Cs2CuAuI6 (I4/mmm) | r2SCAN+rVV10 | linear pressure coefficient of Eg: -191 meV/GPa | theoretical volume deformation potential of the band gap aV: 2.96 eV | theoretical V(∂Eg^dir/∂V): 2.71 eV | B: 15.5 GPa
monoclinic KS2O3 (potassium tetrathionate) (Cc) | DFT (r2SCAN) | linear pressure coefficient of Eg: -97.1 meV/GPa | theoretical volume deformation potential of the band gap aV: 1.58 eV | theoretical V(∂Eg^dir/∂V): 1.71 eV | B: 16.3 GPa
orthorhombic KHg2(SO3)Cl3 (Cmc21) | r2SCAN+rVV10 | linear pressure coefficient of Eg: -14.6 meV/GPa | theoretical volume deformation potential of the band gap aV: 0.27 eV | theoretical V(∂Eg^dir/∂V): 0.07 eV | B: 18.7 GPa
monoclinic Ba2Ce(CO3)3F (P21/m) | r2SCAN+U | linear pressure coefficient of Eg: -3.8 meV/GPa | theoretical volume deformation potential of the band gap aV: 0.27 eV | theoretical V(∂Eg^dir/∂V): 0.28 eV | logarithmic volume derivative of the magnetic moment: 0.02 | B: 70.7 GPa